First-principles data

Compound	Symmetry	Theory	Result
PtCo2Fe	I4/mmm	r²SCAN	magnetisation 1.70 T; spin polarisation at Fermi level -65 %
CoCr2Ti3P6O24	P1	r²SCAN+U	magnetisation 0.29 T
Fe3NiLa4O12	P-1	r²SCAN+U	magnetisation 0.29 T; spin polarisation at Fermi level 100 %
ZnCu3F7	R3m	r²SCAN+U	magnetisation 0.15 T; spin polarisation at Fermi level -100 %
NiCo5Hf6	Immm	r²SCAN	magnetisation 0.24 T; spin polarisation at Fermi level 18 %
Ca3SiN	Pm-3m	r²SCAN	magnetisation 0.063 T; spin polarisation at Fermi level -47 %
Pt5CrP	P4/mmm	r²SCAN	magnetisation 0.38 T; spin polarisation at Fermi level 76 %
Ni5CoTi2	Pbam	r²SCAN	magnetisation 0.087 T; spin polarisation at Fermi level -86 %
Pt6VSb	P4/mmm	r²SCAN	magnetisation 0.19 T; spin polarisation at Fermi level 35 %
CuMn5P6O24	P1	r²SCAN+U	magnetisation 0.49 T; spin polarisation at Fermi level 100 %
Rh4Mg3Pu	P4/mmm	r²SCAN	magnetisation 0.37 T; spin polarisation at Fermi level 34 %
NpCsI4	C2/c	r²SCAN+U	magnetisation 0.15 T
Fe3Sr4O10	P-1	r²SCAN+U	magnetisation 0.39 T
Ga2Co3Ge	Cmmm	r²SCAN	magnetisation 0.32 T; spin polarisation at Fermi level 24 %
PuAc2Ba3N6	C2/m	r²SCAN	magnetisation 0.096 T
Sn2ScY2	P4/mbm	r²SCAN	magnetisation 0.030 T; spin polarisation at Fermi level -9 %
Co3MnTi2	P-3m1	r²SCAN	magnetisation 0.90 T; spin polarisation at Fermi level 66 %
Fe3Cr	Pm-3n	r²SCAN	magnetisation 1.33 T; spin polarisation at Fermi level -32 %
Na3LaU2S6	C2/m	r²SCAN	magnetisation 0.24 T
NiFeY	Imma	r²SCAN	magnetisation 0.56 T; spin polarisation at Fermi level -31 %
AlHfSc14	Amm2	r²SCAN	magnetisation 0.041 T; spin polarisation at Fermi level -14 %
CsSrNp2O7	P4/mmm	r²SCAN	magnetisation 0.058 T
RhNi4Co4	I4/mmm	r²SCAN	magnetisation 1.32 T; spin polarisation at Fermi level -71 %
Np2N3	Ia-3	r²SCAN	magnetisation 0.76 T; spin polarisation at Fermi level 100 %
Zn3PdHf4	P4/mmm	r²SCAN	magnetisation 0.052 T; spin polarisation at Fermi level 25 %
VSrLiF6	P312	r²SCAN+U	magnetisation 0.19 T
Co5Ir4	I4/mmm	r²SCAN	magnetisation 1.04 T; spin polarisation at Fermi level -30 %
C16H20Gd2O20S2	P-1	r²SCAN+rVV10	magnetisation 0.28 T
MnCuFr2Cl6	I4/mmm	r²SCAN+U+rVV10	magnetisation 0.18 T
IrYLa2	Pnma	r²SCAN	magnetisation 0.043 T; spin polarisation at Fermi level -6 %
Ca3V5O12	C2/c	r²SCAN+U	magnetisation 0.34 T
NpCrYO6	P-31c	r²SCAN+U	magnetisation 0.40 T